Calculated properties

With r²SCAN, we obtain for Sc2Pt9Bi in #123 a mean Bader charge (Sc) of 1.73 e, a mean Bader charge (Pt) of -0.50 e and a mean Bader charge (Bi) of 1.03 e.
With r2SCAN+rVV10, we obtain for CaSb2F12 in #2 a field gradient Vzz (Ca) of -1.18 ×10²¹ V/m², a field gradient's asymmetry (Ca) of 0.75, a quadrupole coupling size (Ca) of 1.16 MHz, a highest NQR line (Ca) of 0.235 MHz, a field gradient Vzz (Sb) of 4.11 ×10²¹ V/m² and a field gradient's asymmetry (Sb) of 0.23.
With HSE06, we obtain for Ge on Hf's site in amorphous HfO2 (remark: this method failed its lab check; a learned potential made the glass) a standard deviation over sites of the transition level above valence band (+1/0) of 0.17 eV, a standard deviation over sites of the transition level above valence band (0/-1) of 0.29 eV, a standard deviation over sites of the transition level above valence band (-1/-2) of 0.39 eV and a standard deviation over sites of the transition level above valence band (0/-2) of 0.25 eV.
With r²SCAN, we obtain for a Sc vacancy defect neighboring H in an interstitial position in C-type scandium oxide a transition level above valence band (0/-2) of 0.66 eV and a transition level above valence band (-2/-4) of 4.32 eV.
Calculations on Zr5Sn3 in #193 with rVV10 yield a lattice constant a of 8.577 Å and a lattice constant c of 5.835 Å. When Zr5Sn3 (P63/mcm) is measured, a = 8.46, c = 5.78 Å (D8_8 type, single crystal, X-ray diffraction).
Calculations on Li2MnCrO4 in C2/c with r2SCAN+U yield a formation energy of -2.28 eV per atom.
Calculations on Ca5CuGa4 in P4/mmm with r²SCAN yield a nearest neighbours (Ca–Cu) of 3.11 Å and a nearest neighbours (Ca–Ga) of 3.13 Å.
With r²SCAN, we obtain for Nb6Mo5Pd in #71 a unscreened plasma energy of free electrons of 4.47 eV, a least unscreened plasma energy over polarisations of 4.21 eV, a lowest plasmon of 11.24 eV, a plasmonic quality −ε1/ε2 at 633 nm of 0.37, a sunlight absorbed by an opaque piece of 32 % and a daylight through a 10 nm film of 15 %.
With GW (G₀W₀@r2SCAN), we obtain for Bi6SeO12 in #148 a calculated least direct gap of 3.50 eV, a quasiparticle weight at valence top of 0.76, a quasiparticle weight at conduction bottom of 0.79, a calculated band gap with spin-orbit coupling of 3.17 eV and a calculated least direct gap with spin-orbit coupling of 3.37 eV.
With GAM, we obtain for a Bi dopant on an As site (site 3 of 5) in Ga6PAs5 in #6 (1 out of 10) (remark: doubtful: it includes the strain energy of another functional's geometry) a substitution energy of 1.37 eV.
With r²SCAN, we obtain for CaScAgAu in #216 a plasma frequency of 5.67 eV, a rms Fermi velocity of 5.98 ×10⁵ m/s and a resistivity times mean free path of 9.68 ×10⁻¹⁶ Ω m².
With r²SCAN, we obtain for K2BaSrI6 in #12 a volume of 46.3 Å³ per atom.
Calculations on (C3AsN3F8)3(C3AsN3IF7) in #1 with HSE06+D3 yield a magnetic moment of 0.00 μB per atom.
With a learned potential, we obtain for amorphous Ge37Se44.1Te18.9 a density of 4.549 g/cm³, a number density of 31.925 atoms/nm³ and a mean coordination of 2.756.
With r²SCAN, we obtain for Pd4Pt5Sn4 in #87 an interband ε2 (3 eV) of 13 and an interband ε2 (5 eV) of 8.5.
With HSE06, we obtain for Tb2GeB2O8 in #60 (remark: 4f levels left out) a calculated band gap of 6.73 eV.
With r2SCAN+rVV10, we obtain for C3H6BiN9O in #14 a nearest neighbours (C–H) of 1.09 Å, a nearest neighbours (N–N) of 1.14 Å, a nearest neighbours (C–O) of 1.23 Å and a nearest neighbours (Bi–N) of 2.41 Å.
With HSE06, we obtain for Nb2GaC in R-3m an elastic constant C13 of 112.2 GPa, an elastic constant C33 of 275.8 GPa, an elastic constant C44 of 49.40 GPa, a Poisson's ratio (Hill average) of 0.308, a longitudinal speed of sound in a polycrystal of 6.025 km/s and a transverse speed of sound in a polycrystal of 3.175 km/s.
Calculations on Mo3Cr5 in #123 with PBEsol yield a calculated band gap of 0.00 eV.
With r2SCAN+SOC, we obtain for Y2W in #139 a density of states within about 0.2 eV of the Fermi level of 1.350 states/eV per atom and a mean Fermi velocity of 3.148 10⁵ m/s.
With r2SCAN+rVV10, we obtain for TiGeO4 in #216 (remark: doubtful: the cell and its end members may not have kept one structure) an energy of mixing from TiO2 and GeO2 in the Fd-3m structure of -48.03 meV/atom.
With r2SCAN+U and HSE06, we obtain for SnV2O6 in P-31m an electronic permittivity of 5.67, an ionic permittivity of 19.2, a refractive index of 2.38, a birefringence of 0.320, a reflectance below the gap of 0.167 and an electronic polarisability of 13.7 Å³ per formula unit.
With r²SCAN, we obtain for La2InSn in #74 a volume of 30.2 Å³ per atom.
Calculations on Rb3Au3As2 in #166 with r2SCAN+rVV10 yield an energy above hull of 0.0 meV/atom, a cohesive energy of 3.05 eV/atom, a density of 7.09 g/cm³ and a formation energy with spin-orbit coupling of -0.538 eV/atom.
With r2SCAN+rVV10 with HSE06 band edges, we obtain for Ibam Ba2ZnBi2(110) on R3m InSe(0001) a valence offset (film less substrate) of 1.96 eV and a conduction offset (film less substrate) of 0.869 eV.
With HISS, we obtain for chalcopyrite cadmium tin arsenide (at the r2SCAN+rVV10 geometry) a calculated band gap of 0.57 eV. Experimentally, it has a band gap of 0.26 eV (chalcopyrite, 0 K).
Calculations on BaCa2MgSi2O8 in #147 with HSE06 yield a calculated least direct gap of 7.07 eV and a calculated band gap with spin-orbit coupling of 6.95 eV.
Calculations on BaAlOsO6 in #149 with r²SCAN yield a magnetic moment of 0.00 μB per atom.
Calculations on S in an interstitial position in Ag3Ge5P6 in #217 with the study of a defect (r2SCAN, against HSE06's band edges) yield a defect's formation energy in mid-gap, under the growth that favours it of 1.17 eV and an interstitial's formation energy in mid-gap, from its element of 0.59 eV.
With r2SCAN+rVV10, we obtain for La3AlS6 in #36 a mean on site force constant (La) of 126 N/m, a mean on site force constant (Al) of 199 N/m and a mean on site force constant (S) of 110 N/m.
Calculations on non-crystalline Ge–Se (47 at.% Ge and 53 at.% Se) with r2SCAN with HSE06's shift (remark: a learned potential made the glass; this method failed a lab check: Tauc gap, between like materials) yield a calculated Tauc gap of 0.990 eV.
With r²SCAN, we obtain for Hf6ZnAl in #123 an absorption of a small sphere in water (400 to 700 nm) of 14 μm²/μm³ and an absorption of a small sphere in water (700 to 1350 nm) of 3.9 μm²/μm³.